AlB2-type MgB2 (P6/mmm) was studied in DFT (LDA), where its unit cell volume equals 27.70 Å³ and its number of atoms in the cell equals 3.

monoclinic Mg4Zn3O7 (C2/m, No. 12) was studied in MACE-MPA-0 (machine-learned potential), where its volume of the unit cell (28 atoms) equals 276.3 Å³ and its volume per atom equals 9.869 Å³.

Within DFT-r2SCAN, tetragonal HfTaV2Ge2 (P4mm, No. 99) is found to have a cell volume V of 94.39 Å³ and a number of atoms in the cell of 6.

tetragonal WPt2Cu (P4/mmm, No. 123) was studied in mBEEF, where its unit cell volume (Z = 1) equals 55.63 Å³.

Within DFT-PBEsol, stannite Cu2CdGeSe4 (I-42m, No. 121) is found to have a unit-cell volume of 363.5 Å³ and a number of formula units Z of 2.

WC-type NbN was studied in CHGNet 0.3.0 (machine-learned potential), where its unit cell volume equals 22.23 Å³ and its number of atoms in the cell equals 2.

trigonal EuMg2Sb2 (P-3m1, No. 164) was studied in DFT-r2SCAN, where its unit cell volume (5 atoms) equals 147.6 Å³.

monoclinic NdGaTe2 (P21/m, No. 11) was studied in r²SCAN+rVV10, where its cell volume V equals 225.7 Å³ and its number of formula units Z equals 2.

Within DFT (LDA), rhombohedral Pb3SnSe4 (R-3m, No. 166) is found to have a conventional cell volume (hexagonal axes, Z = 3) of 640.5 Å³.

tetragonal Ga4GeSb2Se (I-42m, No. 121) was studied in DFT-HSE06, where its cell volume (Z = 2) equals 424.3 Å³.

Within DFT-r2SCAN, orthorhombic BaGeAsP (I212121, No. 24) is found to have a cell volume (Z = 4) of 435.6 Å³.

Within MACE-MPA-0 (machine-learned potential), SrCaAu2Ga2 (P-3m1) is found to have a cell volume of 143.7 Å³ and a number of formula units Z of 1.

Within DFT-r2SCAN, rhombohedral Sc5Al3N8 (R-3m, No. 166) is found to have a volume of the conventional unit cell (hexagonal axes) of 489.9 Å³ and a number of formula units Z of 3.

Within rev-vdW-DF2, monoclinic H4MnSOCl2 (C2, No. 5) is found to have a unit cell volume (Z = 2) of 266.2 Å³.

orthorhombic LiNi6Ga6 (Immm, No. 71) was studied in DFT-r2SCAN, where its unit cell volume equals 336.7 Å³ and its number of atoms in the cell equals 26.

Within DFT-PBE, defect chalcopyrite CdIn2Se4 (I-4, No. 82) is found to have a volume of the conventional unit cell of 425.6 Å³, a number of atoms in the cell of 14 and a volume per atom of 30.40 Å³.

Ag3Cu7 (Pmmm) was studied in DFT-PBEsol, where its volume of the unit cell equals 129.6 Å³ and its number of atoms in the cell equals 10.

tetragonal SrAgSeCl (P4/nmm, No. 129) was studied in PBEsol+D3(BJ), where its cell volume V equals 176.3 Å³ and its number of formula units Z equals 2.

Within rev-vdW-DF2, A15 Nb3Sn (Pm-3n) is found to have a unit cell volume of 147.9 Å³ and a number of atoms in the cell of 8.

Within DFT-PBE, trigonal LiMgGaF6 (P-31c, No. 163) is found to have a cell volume V (18 atoms) of 194.9 Å³.

Within DFT-r2SCAN, rhombohedral CsTeF7 (R3, No. 146) is found to have a conventional cell volume (hexagonal axes, 27 atoms) of 458.5 Å³ and a volume per atom of 16.98 Å³.

tetragonal Sr4Sb4Bi3P (I4mm, No. 107) was studied in MACE-MPA-0 (machine-learned potential), where its unit-cell volume (Z = 2) equals 838.2 Å³ and its volume per atom equals 34.92 Å³.

tetragonal BaAgAuSn2 (I-4m2, No. 119) was studied in DFT-r2SCAN, where its volume of the unit cell equals 268.2 Å³ and its number of formula units Z equals 2.

Within DFT-PBEsol, CeSeF (P4/nmm) is found to have a unit-cell volume of 113.5 Å³ and a number of formula units Z of 2.

Sn4SeSTe2 (Pm) was studied in PET-MAD-S 1.6 (machine-learned potential), where its conventional cell volume equals 244.0 Å³, its number of formula units Z equals 1 and its volume per atom equals 30.49 Å³.

Within DFT-r2SCAN, orthorhombic Ba3Pt2Zn3 (Cmcm, No. 63) is found to have a unit cell volume of 904.6 Å³, a number of atoms in the cell of 32 and a volume per atom of 28.27 Å³.

monoclinic Ga3AlN2As2 (Cm, No. 8) was studied in PET-MAD-S 1.6 (machine-learned potential), where its volume of the conventional unit cell equals 259.8 Å³ and its number of atoms in the cell equals 16.

orthorhombic Ge8S2Se3Te3 (Pmm2, No. 25) was studied in SevenNet-0 (machine-learned potential), where its cell volume V equals 403.3 Å³ and its number of formula units Z equals 1.

hexagonal K2TiH6 (P-62m, No. 189) was studied in MS2, where its volume of the unit cell equals 102.1 Å³ and its number of formula units Z equals 1.

tetragonal V2CB (P4/mmm, No. 123) was studied in DFT-PBE, where its volume of the conventional unit cell (Z = 1) equals 37.42 Å³.

Within MACE-MPA-0 (machine-learned potential), Y2ZrSb3 (I4/mmm) is found to have a cell volume V (Z = 2) of 336.0 Å³.

Within r²SCAN+rVV10, Sr2Pt2In (C2/c) is found to have a unit cell volume (Z = 4) of 495.4 Å³.